- trigonal Rb3SrZn2F9 (rubidium strontium zinc fluoride) [P-3m1]: r²SCAN electron effective mass in the ab plane 0.49 m_e, me* along c 0.54 m_e
- trigonal Cs3Hg2F9 (cesium mercury fluoride) [P-3m1]: r²SCAN electron effective mass in the ab plane 1.5 m_e, me* along c 19 m_e
- hexagonal LuZn3As3 (lutetium zinc arsenide) [P6_3/mmc]: r²SCAN electron effective mass in the ab plane 0.24 m_e, me* along c 27 m_e
- tetragonal Ra3TiS5 (radium titanium sulfide) [I4/mcm]: r²SCAN+rVV10 electron effective mass in the ab plane 1.9 m_e, me* along c 5.4 m_e
- triclinic C11H10N2O5 [P-1]: r²SCAN+rVV10 me* at 16° from a 2.2 m_e, effective electron mass at 16° to the b* axis 12 m_e, electron effective mass along a direction 5° from the reciprocal axis c* 27 m_e
- Cr2PaIO8 [Cmmm]: r²SCAN electron effective mass me* along the b direction 0.36 m_e, me* along c 2.1 m_e, electron effective mass along the a axis 12 m_e
- Ca(SH)Br [P63mc]: r²SCAN+rVV10 electron effective mass in the ab plane 0.72 m_e, me* along c 1.6 m_e
- monoclinic Al3CrO6 (aluminum chromium oxide) [Pc]: r²SCAN+U me* along c 1.4 m_e
- monoclinic Cs3Sn2(SO4)2Cl3 [C2/m]: r²SCAN electron effective mass me* along the b direction 0.78 m_e, electron effective mass perpendicular to the ab plane 1.9 m_e, electron effective mass along the a axis 9.4 m_e
- monoclinic C5H12ClNO [P2_1/c]: r²SCAN+rVV10 electron effective mass me* along the b direction 2.5 m_e, electron effective mass along an axis tilted 4 degrees from [10−1] 2.6 m_e, electron effective mass along an axis tilted 19 degrees from [101] 7.2 m_e
- CsBiCdTe3 [Cmcm]: r²SCAN+rVV10 me* along c 0.055 m_e, electron effective mass along the a axis 1.2 m_e, electron effective mass me* along the b direction 33 m_e
- orthorhombic Y-Nb-Rh-Bi compound YNbRh2Bi2 [Pmn2_1]: r²SCAN me* along c 0.55 m_e, electron effective mass along the a axis 1.2 m_e, electron effective mass me* along the b direction 2.0 m_e
- orthorhombic SrPbGeO4 [P2_12_12_1]: r²SCAN electron effective mass along the a axis 0.85 m_e, me* along c 1.6 m_e, electron effective mass me* along the b direction 2.5 m_e
- trigonal CsInVCl6 (cesium indium vanadium chloride) [P312]: r²SCAN+U+rVV10 electron effective mass in the ab plane 1.2 m_e, me* along c 1.1 m_e
- orthorhombic SrZnNi2F8 (strontium zinc nickel fluoride) [Cmmm]: r²SCAN+U electron effective mass me* along the b direction 36 m_e, electron effective mass along the a axis 37 m_e
- AgNiInF6 [P-31c]: r²SCAN+U electron effective mass in the ab plane 0.51 m_e, me* along c 0.56 m_e
- monoclinic Sr2AgBiO6 (strontium silver bismuth oxide) [P2_1/c]: r²SCAN electron effective mass me* along the b direction 1.9 m_e, electron effective mass at 11° from the normal to the bc plane 5.7 m_e, electron m* at 11° relative to the c axis 7.8 m_e
- SrPaO2N [I4/mcm]: r²SCAN electron effective mass in the ab plane 5.0 m_e, me* along c 14 m_e
- triclinic LiLaAmSbO6 [P-1]: r²SCAN electron effective mass along [10−1] 4.4 m_e, electron effective mass along an axis tilted 21 degrees from [101] 6.0 m_e, electron effective mass me* (2° off the b-axis) 12 m_e
- monoclinic GdInBr6 (gadolinium indium bromide) [C2]: r²SCAN+rVV10 electron effective mass at 19° from the normal to the bc plane 0.78 m_e, electron effective mass me* along the b direction 0.95 m_e, electron m* at 19° relative to the c axis 2.3 m_e
- monoclinic RbBe2Br5 (rubidium beryllium bromide) [C2]: r²SCAN+rVV10 electron effective mass along an axis tilted 5 degrees from [10−1] 0.34 m_e, electron effective mass me* along the b direction 0.38 m_e, electron effective mass along an axis tilted 26 degrees from [101] 0.43 m_e
- trigonal EuAg2Te2 (europium silver telluride) [P-3m1]: r²SCAN+rVV10 electron effective mass in the ab plane 0.12 m_e, me* along c 0.089 m_e
- C18H20N4O6 [P-1]: r²SCAN+rVV10 electron effective mass along the a axis 1.5 m_e
- orthorhombic Si (silicon) [P222_1]: r²SCAN me* along c 0.23 m_e, electron effective mass me* along the b direction 0.29 m_e, electron effective mass along the a axis 0.76 m_e; vs measured: Si (phase not stated): electron mass = 0.19 m_e (smallest effective mass), electron mass = 0.19 m_e (lowest value of the anisotropic mass)